GdCu2Si2 (I4/mmm) was studied in r2SCAN, where its energy above hull equals 0.0 meV/atom, its cohesive energy equals 4.84 eV/atom, its states at Fermi level equals 0.24 per eV per atom, its unenhanced Sommerfeld coefficient equals 2.75 mJ/(mol K²) and its density equals 7.17 g/cm³.
CuZn15 (P-6m2) was studied in r2SCAN, where its energy above hull equals 6 meV/atom, its cohesive energy equals 1.64 eV/atom, its states at Fermi level equals 0.18 per eV per atom, its unenhanced Sommerfeld coefficient equals 6.7 mJ/(mol K²) and its density equals 7.86 g/cm³.
La3Ni2Ag4 (C2/m) was studied in r2SCAN, where its energy above hull equals 70 meV/atom, its cohesive energy equals 3.84 eV/atom, its states at Fermi level equals 0.64 per eV per atom, its unenhanced Sommerfeld coefficient equals 13.68 mJ/(mol K²) and its density equals 7.82 g/cm³.
Within r2SCAN, La6PdIn3 (P2_1/m) is found to have an energy above hull of 69 meV/atom, a cohesive energy of 4.03 eV/atom, a states at Fermi level of 0.82 per eV per atom, an unenhanced Sommerfeld coefficient of 19.4 mJ/(mol K²) and a density of 6.97 g/cm³.
Rh3Al16 (Ccce) was studied in r2SCAN, where its energy above hull equals 3 meV/atom, its cohesive energy equals 4.33 eV/atom, its states at Fermi level equals 0.20 per eV per atom, its unenhanced Sommerfeld coefficient equals 9.1 mJ/(mol K²) and its density equals 3.94 g/cm³.
Within r2SCAN, harmonic, AlPO4 (aluminum orthophosphate) (Pnma) is found to have a ratio of the lowest phonon gap's upper edge to its lower (1 if there is no gap) by r2SCAN of 1.02, a zero-point energy by r2SCAN of 102.7 meV per atom and a vibrational entropy at 298 K by r2SCAN of 70.8 J/(mol K). In experiments on AlPO4 (berlinite, P3121), the standard entropy is 90.8 J/(mol K) (298.15 K).
Y2PdAu3Ga4 (P-4m2) was studied in r2SCAN, where its energy above hull equals 23 meV/atom, its cohesive energy equals 4.11 eV/atom, its states at Fermi level equals 0.46 per eV per atom, its unenhanced Sommerfeld coefficient equals 10.9 mJ/(mol K²), its density equals 9.97 g/cm³ and its formation energy with spin-orbit coupling equals -0.742 eV/atom.
Y7Mn8SbTe8O48 (P-1) (element: Sb) was studied in harmonic phonons (r2SCAN+U, with PBEsol+U's Born charges), where its ratio of the lowest phonon gap's upper edge to its lower (1 if there is no gap) by r2SCAN+U equals 1.02, its zero-point energy by r2SCAN+U equals 69.9 meV per atom, its vibrational entropy at 298 K by r2SCAN+U equals 1318 J/(mol K), its harmonic heat capacity at 298 K by r2SCAN+U equals 1339 J/(mol K), its mean frequency of Sb's vibrations by r2SCAN+U equals 103 cm⁻¹ and its mean force constant of Sb by r2SCAN+U equals 121 N/m.
Ti6ZnSn (P-6m2) was studied in r2SCAN, where its energy above hull equals 30 meV/atom, its cohesive energy equals 4.31 eV/atom, its states at Fermi level equals 0.44 per eV per atom, its unenhanced Sommerfeld coefficient equals 8.24 mJ/(mol K²), its density equals 5.71 g/cm³ and its formation energy with spin-orbit coupling equals -0.209 eV/atom.
Within r2SCAN, Ag2InBSe4 (I-4) is found to have an isochoric heat capacity (50 K) of 79.2 J/(mol K), an isochoric heat capacity (100 K) of 131.2 J/(mol K), an isochoric heat capacity (200 K) of 168.8 J/(mol K), an isochoric heat capacity (298 K) of 182.4 J/(mol K), an isochoric heat capacity (600 K) of 194.4 J/(mol K) and an isochoric heat capacity (1000 K) of 197.6 J/(mol K).
Within PBEsol+DMFT, La2Rh2Sb (Immm) is found to have an electronic heat capacity coefficient γ of 5.765 mJ/(mol K²).
Within r2SCAN, Ba4TiIr3O12 (R-3m) is found to have an energy above hull of 0.0 meV/atom, a cohesive energy of 5.66 eV/atom, a states at Fermi level of 0.33 per eV per atom, an unenhanced Sommerfeld coefficient of 15.6 mJ/(mol K²), a density of 8.37 g/cm³ and a formation energy with spin-orbit coupling of -2.258 eV/atom.
Within r2SCAN, Y2ScGaO (P4/mmm) is found to have an energy above hull of 109 meV/atom, a cohesive energy of 5.15 eV/atom, a states at Fermi level of 0.69 per eV per atom, an unenhanced Sommerfeld coefficient of 8.15 mJ/(mol K²) and a density of 5.32 g/cm³.
GaAs (P63/mmc) was studied in PBEsol, where its entropy at 298.15 K equals 84.34 J/(mol K). In experiments on GaAs (F-43m), the standard entropy is 15.35 cal/(mol K) (298 K).
Within r2SCAN+U, BiNiIn2O6 (R3) is found to have an energy above hull of 94 meV/atom, a states at Fermi level of 0.16 per eV per atom, an unenhanced Sommerfeld coefficient of 3.8 mJ/(mol K²), a density of 7.75 g/cm³ and a formation energy with spin-orbit coupling of -1.436 eV/atom.
Within r2SCAN, La2Mg3Pt2Al (Cm) is found to have an energy above hull of 9 meV/atom, a cohesive energy of 4.30 eV/atom, a states at Fermi level of 0.47 per eV per atom, an unenhanced Sommerfeld coefficient of 8.88 mJ/(mol K²), a density of 7.02 g/cm³ and a formation energy with spin-orbit coupling of -0.799 eV/atom.
Y6As5 (C2/m) was studied in r2SCAN+rVV10, where its energy above hull equals 24 meV/atom, its cohesive energy equals 5.40 eV/atom, its states at Fermi level equals 0.24 per eV per atom, its unenhanced Sommerfeld coefficient equals 6.4 mJ/(mol K²) and its density equals 5.26 g/cm³.
Within r2SCAN, La2MgGe (P4/mmm) is found to have an energy above hull of 118 meV/atom, a cohesive energy of 3.87 eV/atom, a states at Fermi level of 0.50 per eV per atom, an unenhanced Sommerfeld coefficient of 4.76 mJ/(mol K²) and a density of 5.44 g/cm³.
LaScAu4 (P4/mmm) was studied in r2SCAN, where its energy above hull equals 87 meV/atom, its cohesive energy equals 4.40 eV/atom, its states at Fermi level equals 0.45 per eV per atom, its unenhanced Sommerfeld coefficient equals 6.42 mJ/(mol K²), its density equals 12.82 g/cm³ and its formation energy with spin-orbit coupling equals -0.799 eV/atom.
Ba3AsAt2 (C2/m) was studied in r2SCAN+rVV10, where its energy above hull equals 0.0 meV/atom, its states at Fermi level equals 0.48 per eV per atom, its unenhanced Sommerfeld coefficient equals 6.78 mJ/(mol K²), its density equals 5.86 g/cm³ and its formation energy with spin-orbit coupling equals -1.495 eV/atom.
Within r2SCAN, MgZn2Sb2 (P-3m1) is found to have an energy above hull of 20 meV/atom, a cohesive energy of 2.14 eV/atom, a states at Fermi level of 0.11 per eV per atom, an unenhanced Sommerfeld coefficient of 1.35 mJ/(mol K²), a density of 5.65 g/cm³ and a formation energy with spin-orbit coupling of -0.192 eV/atom.
Within r2SCAN, MgCo4Ga11 (P2/m) is found to have an energy above hull of 8 meV/atom, a cohesive energy of 3.44 eV/atom, a states at Fermi level of 0.31 per eV per atom, an unenhanced Sommerfeld coefficient of 11.7 mJ/(mol K²) and a density of 6.92 g/cm³.
Ni2CuSe6 (C2/m) was studied in PBEsol+DMFT, where its electronic heat capacity coefficient γ equals 11.448 mJ/(mol K²).
FeMn4 (I4/m) (at 8 GPa) was studied in PBEsol+DMFT, where its electronic heat capacity coefficient γ equals 32.255 mJ/(mol K²).